First-principles data

C18H20Cu2I2N2O4S2 (space group P-1, #2)
functional: r2SCAN+rVV10
stiffness matrix element C11: 23.3 GPa
stiffness matrix element C12: 8.4 GPa
stiffness matrix element C13: 11.4 GPa
stiffness matrix element C22: 53.1 GPa
stiffness matrix element C23: 19.4 GPa
stiffness matrix element C33: 32.4 GPa

Ba2MgMoO6 (barium magnesium molybdenum oxide) (space group Fm-3m, #225), neutral vacant O site (Va_O), O-rich
functional: r²SCAN
unrelaxed E_form: 6.32 eV

MnPdGe2 (manganese palladium germanide) (space group P21/m, #11)
functional: r²SCAN
remark: the magnetic order is undecided
highest magnetic moment on any atom: 3.33 μB
magnetisation μ0M: 0.53 T
absolute spin polarisation at the Fermi level: 4 %
energy gain of the FM state over the most stable alternative spin configuration: 0.0 meV per magnetic atom

CaPtCuAl5 intermetallic (space group Imm2, #44)
functional: r²SCAN
G-modulus: 56.7 GPa
Young's modulus E: 141 GPa
Poisson's ratio ν: 0.25
ρ_calc: 5.09 g cm⁻³
bulk modulus of elasticity: 92.1 GPa
universal anisotropy index A^U: 0.07

Y2Ir4InSn3 intermetallic (space group P-4m2, #115)
functional: r²SCAN
L* (CIELAB colour): 76
a* value: -2
yellowness (b*): 4
CIELAB chroma C*: 4

calcium yttrium aluminate (CaYAlO4) (space group I4mm, #107), holes
functional: HSE06 with spin–orbit coupling
S (600 K, doping 1e+18 cm⁻³): 678 μV K⁻¹
S (600 K, doping 1e+19 cm⁻³): 480 μV K⁻¹
S (600 K, doping 1e+20 cm⁻³): 284 μV K⁻¹
S (600 K, doping 1e+21 cm⁻³): 128 μV K⁻¹

Ag2PbAuCl6 (space group P-1)
functional: r2SCAN+rVV10
average volume per atom: 26.1 Å3/atom

NH4AlBP2O8(OH) (space group P21/c, #14)
functional: r²SCAN
stiffness matrix element C11: 138 GPa
stiffness matrix element C12: 30.5 GPa
stiffness matrix element C13: 42.2 GPa
stiffness matrix element C22: 60.3 GPa
stiffness matrix element C23: 34.2 GPa
stiffness matrix element C33: 166 GPa

K3Mg20In14 intermetallic (space group Pm-3m, #221)
functional: r²SCAN
enthalpy of formation: -0.19 eV atom⁻¹

PrZnGa intermetallic (space group P63/mmc, #194)
functional: r²SCAN
remark: has imaginary modes
lowest phonon frequency ω_min (imaginary shown as negative): -97 cm⁻¹
frequency of the highest phonon mode: 211 cm⁻¹

CaLa2Co intermetallic (space group R3m, #160)
functional: r²SCAN
average volume per atom: 34.6 Å3/atom

manganoblödite (Na2Mn(SO4)2·4H2O)
functional: r2SCAN+U and HSE06
total (electronic + ionic) dielectric constant: 6.1

AgAs2O6 (space group C2/c, #15)
functional: r2SCAN shifted to the HSE06 gap
RI (long-wavelength limit): 2.05
high-frequency relative permittivity: 4.20
refractive index n (λ = 589 nm): 2.67
birefringence in the long-wavelength limit: 0.109
birefringence Δn at 589 nm: 0.290
direct optical absorption onset E_onset at 1 μm⁻¹: 1.97 eV

Tl2HfSe3 (space group P21/m), Al on Hf's site
functional: r2SCAN+rVV10 with HSE06 band edges
(-/0) thermodynamic transition level above the valence band edge: 0.01 eV

tetragonal diindium trisulfide, In-site Zn (Zn_In), Wyckoff position 8e (0, 0.25, 0.2), at the chemical potential limit most favorable to the defect
functional: r2SCAN with HSE06 band edges
defect formation energy at the valence band maximum (q = +2): 0.49 eV
defect formation energy at the valence band maximum (q = 0): 1.07 eV
defect formation energy at the valence band maximum (q = -1): 1.62 eV

cubic TiN(100)/hexagonal Pt2B(0001) stack
functional: r2SCAN+rVV10
ideal work of separation: 2.16 J m-2
shortest interfacial contact distance: 2.73 Å
work function of the film minus that of the substrate: -2.56 eV

MoO3 (space group P-1)
functional: HSE
high-frequency relative permittivity: 4.97
index of refraction: 2.23
birefringence: 0.343
R (below Eg): 0.145
electronic polarizability: 7.27 Å³ per formula unit
measured: MoO3 (Pnma): electronic permittivity 5 (300 K, average over directions), refractive index 2.3

LaAlSn (space group P3m1)
functional: r²SCAN
stiffness matrix element C11: 136 GPa
stiffness matrix element C12: 41.6 GPa
stiffness matrix element C13: 39.5 GPa
stiffness matrix element C33: 62.0 GPa
stiffness matrix element C44: 51.3 GPa
stiffness matrix element C14: -13.0 GPa

Cd3S2Te (space group P63mc, #186)
functional: r²SCAN
modulus of rigidity (Hill average): 15.27 GPa
VRH-averaged elastic modulus E: 41.70 GPa
elastic stiffness constant C11: 73.54 GPa
elastic stiffness constant C12: 42.93 GPa
elastic stiffness constant C13: 37.25 GPa

HfTi4Te10 (space group C2/m)
functional: r2SCAN+rVV10
width of the photon-energy range with indefinite permittivity: 0.00 eV
chroma C*: 3
CIE 1976 lightness (L*): 65
CIELAB red–green component: 2
color coordinate b*: -3
plasma energy (minimum over polarisation directions): 1.69 eV

Y3Zn3In2 intermetallic (space group Cmcm, #63)
functional: r²SCAN
EFG Vzz (In): 7.42 ×10²¹ V/m²
EFG asymmetry parameter η at the In site: 0.63
magnitude of the In quadrupole coupling constant: 138 MHz
highest-frequency In NQR line: 22.3 MHz

TmAgS2 (thulium silver sulfide) (space group I41md, #109)
functional: r2SCAN shifted to the HSE06 gap
RI (long-wavelength limit): 2.55
high-frequency relative permittivity: 6.53
refractive index n (λ = 589 nm): 2.72
birefringence in the long-wavelength limit: 0.093
birefringence Δn at 589 nm: 0.120
direct optical absorption onset E_onset at 1 μm⁻¹: 3.29 eV

Cu2CdSiSe4 (space group I-42m, #121)
functional: HSE
high-frequency relative permittivity: 7.21
index of refraction: 2.69
birefringence: 0.010
R (below Eg): 0.209
electronic polarizability: 28.8 Å³ per formula unit

TiMo4Ga2 intermetallic (space group Pmm2, #25)
functional: r²SCAN
enthalpy of formation: -0.28 eV atom⁻¹